DFT results

Within HSE06 + SOC, CaLa2Ta2N6 (I4/mmm) is found to have a undoped conductivity over relaxation time (600 K) of 0.0046 ×10¹⁸ per Ω m s and a undoped conductivity over relaxation time (900 K) of 0.092 ×10¹⁸ per Ω m s.
Within r2SCAN + SOC, KCu3Se2 (C2/m) (remark: The undoped crystal's own electrons and holes change the coefficient by 10 μV/K or more up to 10¹⁹ per cm³ at 600 K and up to 10²⁰ at 900 K, and the second set's often at heavier doping and lower temperature too. Those values, of which some even have their sign reversed, hang on the gap, and on giving electrons and holes the same relaxation time. r2SCAN usually makes a gap too narrow. HSE06 gives these bands a gap of 1.02 eV) is found to have a undoped conductivity over relaxation time (third, 300 K) of 0.0013 ×10¹⁸ per Ω m s, a undoped conductivity over relaxation time (third, 600 K) of 0.13 ×10¹⁸ per Ω m s and a undoped conductivity over relaxation time (third, 900 K) of 0.72 ×10¹⁸ per Ω m s.
Within HSE06 + SOC, KSnSb (P63mc) is found to have a undoped conductivity over relaxation time (300 K) of 9.6e-06 ×10¹⁸ per Ω m s, a undoped conductivity over relaxation time (600 K) of 0.013 ×10¹⁸ per Ω m s and a undoped conductivity over relaxation time (900 K) of 0.19 ×10¹⁸ per Ω m s.
Sr5Si3 (I4/mcm) was studied in r2SCAN + SOC (remark: The undoped crystal's own electrons and holes change the coefficient by 10 μV/K or more up to 10²¹ per cm³ at 300 K, up to 10²¹ at 600 K and up to 10²¹ at 900 K, and the second set's often at heavier doping and lower temperature too. Those values hang on the overlap, and on giving electrons and holes the same relaxation time. r2SCAN can close a real gap. HSE06 gives these bands no gap), where its undoped conductivity over relaxation time (a, 300 K) equals 57 ×10¹⁸ per Ω m s, its undoped conductivity over relaxation time (a, 600 K) equals 57 ×10¹⁸ per Ω m s, its undoped conductivity over relaxation time (a, 900 K) equals 58 ×10¹⁸ per Ω m s, its undoped conductivity over relaxation time (c, 300 K) equals 7.7 ×10¹⁸ per Ω m s, its undoped conductivity over relaxation time (c, 600 K) equals 9.1 ×10¹⁸ per Ω m s and its undoped conductivity over relaxation time (c, 900 K) equals 12 ×10¹⁸ per Ω m s.
Within HSE06 + SOC, AsSe2 (C2/m) is found to have a undoped conductivity over relaxation time (best conducting, 600 K) of 0.00058 ×10¹⁸ per Ω m s, a undoped conductivity over relaxation time (best conducting, 900 K) of 0.034 ×10¹⁸ per Ω m s, a undoped conductivity over relaxation time (second, 600 K) of 0.00030 ×10¹⁸ per Ω m s, a undoped conductivity over relaxation time (second, 900 K) of 0.017 ×10¹⁸ per Ω m s, a undoped conductivity over relaxation time (third, 600 K) of 8.5e-05 ×10¹⁸ per Ω m s and a undoped conductivity over relaxation time (third, 900 K) of 0.0054 ×10¹⁸ per Ω m s.
Sr4Sn4O11 (Pm) was studied in HSE06 + SOC, where its undoped conductivity over relaxation time (600 K) equals 0.0093 ×10¹⁸ per Ω m s and its undoped conductivity over relaxation time (900 K) equals 0.13 ×10¹⁸ per Ω m s.
lanthanum aluminum germanide (I41md) was studied in r2SCAN + SOC (remark: The undoped crystal's own electrons and holes change the coefficient by 10 μV/K or more up to 10²⁰ per cm³ at 300 K, up to 10²¹ at 600 K and up to 10²¹ at 900 K, and the second set's often at heavier doping and lower temperature too. Those values, of which some even have their sign reversed, hang on the overlap, and on giving electrons and holes the same relaxation time. r2SCAN can close a real gap. HSE06 gives these bands no gap), where its undoped conductivity over relaxation time (a, 300 K) equals 43 ×10¹⁸ per Ω m s, its undoped conductivity over relaxation time (a, 600 K) equals 61 ×10¹⁸ per Ω m s, its undoped conductivity over relaxation time (a, 900 K) equals 82 ×10¹⁸ per Ω m s, its undoped conductivity over relaxation time (c, 300 K) equals 28 ×10¹⁸ per Ω m s, its undoped conductivity over relaxation time (c, 600 K) equals 41 ×10¹⁸ per Ω m s and its undoped conductivity over relaxation time (c, 900 K) equals 56 ×10¹⁸ per Ω m s.
zinc oxide (P63mc) was studied in r2SCAN + SOC (remark: The undoped crystal's own electrons and holes change the coefficient by 10 μV/K or more up to 10¹⁸ per cm³ at 900 K, and the second set's often at heavier doping and lower temperature too. Those values hang on the gap, and on giving electrons and holes the same relaxation time. r2SCAN usually makes a gap too narrow), where its undoped conductivity over relaxation time (a, 600 K) equals 0.00012 ×10¹⁸ per Ω m s, its undoped conductivity over relaxation time (a, 900 K) equals 0.0086 ×10¹⁸ per Ω m s, its undoped conductivity over relaxation time (c, 600 K) equals 0.00012 ×10¹⁸ per Ω m s and its undoped conductivity over relaxation time (c, 900 K) equals 0.0087 ×10¹⁸ per Ω m s.
BiScSe3 (R3m) was studied in r2SCAN + SOC (remark: The undoped crystal's own electrons and holes change the coefficient by 10 μV/K or more up to 10¹⁸ per cm³ at 600 K and up to 10¹⁹ at 900 K, and the second set's often at heavier doping and lower temperature too. Those values hang on the gap, and on giving electrons and holes the same relaxation time. r2SCAN usually makes a gap too narrow. HSE06 gives these bands a gap of 0.65 eV), where its undoped conductivity over relaxation time (300 K) equals 4.3e-05 ×10¹⁸ per Ω m s, its undoped conductivity over relaxation time (600 K) equals 0.018 ×10¹⁸ per Ω m s and its undoped conductivity over relaxation time (900 K) equals 0.18 ×10¹⁸ per Ω m s.
Ba3Mg2Cu2Sb4 (P-3m1) was studied in HSE06 + SOC, where its undoped conductivity over relaxation time (300 K) equals 4.8e-05 ×10¹⁸ per Ω m s, its undoped conductivity over relaxation time (600 K) equals 0.031 ×10¹⁸ per Ω m s and its undoped conductivity over relaxation time (900 K) equals 0.32 ×10¹⁸ per Ω m s.
Within HSE06 + SOC, NbSeCl3 (P2/c) is found to have a undoped conductivity over relaxation time (best conducting, 900 K) of 0.00013 ×10¹⁸ per Ω m s, a undoped conductivity over relaxation time (second, 900 K) of 5.1e-05 ×10¹⁸ per Ω m s and a undoped conductivity over relaxation time (third, 900 K) of 3e-05 ×10¹⁸ per Ω m s.
CuSe2Cl (P21/c) was studied in r2SCAN + SOC (remark: The undoped crystal's own electrons and holes change the coefficient by 10 μV/K or more up to 10¹⁸ per cm³ at 600 K and up to 10¹⁹ at 900 K, and the second set's often at heavier doping and lower temperature too. Those values, of which some even have their sign reversed, hang on the gap, and on giving electrons and holes the same relaxation time. r2SCAN usually makes a gap too narrow), where its undoped conductivity over relaxation time (600 K) equals 0.0088 ×10¹⁸ per Ω m s and its undoped conductivity over relaxation time (900 K) equals 0.14 ×10¹⁸ per Ω m s.
tetragonal ruthenium sesquisilicide was studied in HSE06 + SOC, where its undoped conductivity over relaxation time (a, 600 K) equals 0.00081 ×10¹⁸ per Ω m s, its undoped conductivity over relaxation time (a, 900 K) equals 0.025 ×10¹⁸ per Ω m s, its undoped conductivity over relaxation time (c, 600 K) equals 0.0017 ×10¹⁸ per Ω m s and its undoped conductivity over relaxation time (c, 900 K) equals 0.049 ×10¹⁸ per Ω m s.
Within r2SCAN + SOC, ordered Ag2Te0.75Se0.25 (P1) (remark: The undoped crystal's own electrons and holes change the coefficient by 10 μV/K or more up to 10¹⁹ per cm³ at 600 K and up to 10²⁰ at 900 K, and the second set's often at heavier doping and lower temperature too. Those values, of which some even have their sign reversed, hang on the gap, and on giving electrons and holes the same relaxation time. r2SCAN usually makes a gap too narrow. HSE06 gives these bands a gap of 0.56 eV) is found to have a undoped conductivity over relaxation time (best conducting, 300 K) of 0.0098 ×10¹⁸ per Ω m s, a undoped conductivity over relaxation time (best conducting, 600 K) of 0.45 ×10¹⁸ per Ω m s, a undoped conductivity over relaxation time (best conducting, 900 K) of 1.8 ×10¹⁸ per Ω m s, a undoped conductivity over relaxation time (second, 300 K) of 0.0059 ×10¹⁸ per Ω m s, a undoped conductivity over relaxation time (second, 600 K) of 0.30 ×10¹⁸ per Ω m s and a undoped conductivity over relaxation time (second, 900 K) of 1.3 ×10¹⁸ per Ω m s.
Within HSE06 + SOC, GaGeSe (R-3m) is found to have a undoped conductivity over relaxation time (600 K) of 0.00024 ×10¹⁸ per Ω m s and a undoped conductivity over relaxation time (900 K) of 0.011 ×10¹⁸ per Ω m s.
CaBi2O4 (Imma) was studied in HSE06 + SOC, where its undoped conductivity over relaxation time (a, 900 K) equals 5.9e-05 ×10¹⁸ per Ω m s, its undoped conductivity over relaxation time (b, 900 K) equals 6.3e-05 ×10¹⁸ per Ω m s and its undoped conductivity over relaxation time (c, 900 K) equals 3.8e-05 ×10¹⁸ per Ω m s.
Within r2SCAN + SOC, Ag(XeF2)2(PF6) (I4/mcm) is found to have a undoped conductivity over relaxation time (a, 900 K) of 0.00040 ×10¹⁸ per Ω m s and a undoped conductivity over relaxation time (c, 900 K) of 0.00053 ×10¹⁸ per Ω m s.
Within r2SCAN + SOC, stannite Cu2ZnSiTe4 (remark: The undoped crystal's own electrons and holes change the coefficient by 10 μV/K or more up to 10¹⁹ per cm³ at 600 K and up to 10¹⁹ at 900 K, and the second set's often at heavier doping and lower temperature too. Those values, of which some even have their sign reversed, hang on the gap, and on giving electrons and holes the same relaxation time. r2SCAN usually makes a gap too narrow. HSE06 gives these bands a gap of 0.84 eV) is found to have a undoped conductivity over relaxation time (300 K) of 0.0014 ×10¹⁸ per Ω m s, a undoped conductivity over relaxation time (600 K) of 0.13 ×10¹⁸ per Ω m s and a undoped conductivity over relaxation time (900 K) of 0.77 ×10¹⁸ per Ω m s.
HfZr2Pt4Sb4 (I-42m) was studied in r2SCAN + SOC (remark: The undoped crystal's own electrons and holes change the coefficient by 10 μV/K or more up to 10¹⁸ per cm³ at 900 K, and the second set's often at heavier doping and lower temperature too. Those values hang on the gap, and on giving electrons and holes the same relaxation time. HSE06 gives these bands a gap of 1.15 eV), where its undoped conductivity over relaxation time (600 K) equals 0.00053 ×10¹⁸ per Ω m s and its undoped conductivity over relaxation time (900 K) equals 0.022 ×10¹⁸ per Ω m s.
Cu2HgSiSe4 (Pmn21) was studied in r2SCAN + SOC (remark: The undoped crystal's own electrons and holes change the coefficient by 10 μV/K or more up to 10¹⁹ per cm³ at 600 K and up to 10²⁰ at 900 K, and the second set's often at heavier doping and lower temperature too. Those values, of which some even have their sign reversed, hang on the gap, and on giving electrons and holes the same relaxation time. r2SCAN usually makes a gap too narrow. HSE06 gives these bands a gap of 1.01 eV), where its undoped conductivity over relaxation time (c, 300 K) equals 0.0050 ×10¹⁸ per Ω m s, its undoped conductivity over relaxation time (c, 600 K) equals 0.23 ×10¹⁸ per Ω m s and its undoped conductivity over relaxation time (c, 900 K) equals 1.0 ×10¹⁸ per Ω m s.
3R-WS2 (R3m) was studied in r2SCAN + SOC (remark: The undoped crystal's own electrons and holes change the coefficient by 10 μV/K or more up to 10¹⁸ per cm³ at 900 K, and the second set's often at heavier doping and lower temperature too. Those values hang on the gap, and on giving electrons and holes the same relaxation time. r2SCAN usually makes a gap too narrow. HSE06 gives these bands a gap of 1.45 eV), where its undoped conductivity over relaxation time (600 K) equals 0.00023 ×10¹⁸ per Ω m s and its undoped conductivity over relaxation time (900 K) equals 0.013 ×10¹⁸ per Ω m s.
Within HSE06 + SOC, Ga4AlSb5 (R3m) is found to have a undoped conductivity over relaxation time (a, 600 K) of 0.0018 ×10¹⁸ per Ω m s, a undoped conductivity over relaxation time (a, 900 K) of 0.047 ×10¹⁸ per Ω m s, a undoped conductivity over relaxation time (c, 600 K) of 0.0013 ×10¹⁸ per Ω m s and a undoped conductivity over relaxation time (c, 900 K) of 0.035 ×10¹⁸ per Ω m s.
Within r2SCAN + SOC, Cu2ZnSnS4 (I-42m) (remark: The undoped crystal's own electrons and holes change the coefficient by 10 μV/K or more up to 10¹⁹ per cm³ at 600 K and up to 10²⁰ at 900 K, and the second set's often at heavier doping and lower temperature too. Those values, of which some even have their sign reversed, hang on the gap, and on giving electrons and holes the same relaxation time. r2SCAN usually makes a gap too narrow. HSE06 gives these bands a gap of 1.16 eV) is found to have a undoped conductivity over relaxation time (a, 300 K) of 0.0030 ×10¹⁸ per Ω m s, a undoped conductivity over relaxation time (a, 600 K) of 0.19 ×10¹⁸ per Ω m s, a undoped conductivity over relaxation time (a, 900 K) of 0.95 ×10¹⁸ per Ω m s, a undoped conductivity over relaxation time (c, 300 K) of 0.0026 ×10¹⁸ per Ω m s, a undoped conductivity over relaxation time (c, 600 K) of 0.17 ×10¹⁸ per Ω m s and a undoped conductivity over relaxation time (c, 900 K) of 0.84 ×10¹⁸ per Ω m s.
GeRuSe (Pmn21) was studied in HSE06 + SOC, where its undoped conductivity over relaxation time (a, 600 K) equals 0.00020 ×10¹⁸ per Ω m s, its undoped conductivity over relaxation time (a, 900 K) equals 0.017 ×10¹⁸ per Ω m s, its undoped conductivity over relaxation time (b, 600 K) equals 0.00023 ×10¹⁸ per Ω m s, its undoped conductivity over relaxation time (b, 900 K) equals 0.018 ×10¹⁸ per Ω m s, its undoped conductivity over relaxation time (c, 600 K) equals 0.00017 ×10¹⁸ per Ω m s and its undoped conductivity over relaxation time (c, 900 K) equals 0.013 ×10¹⁸ per Ω m s.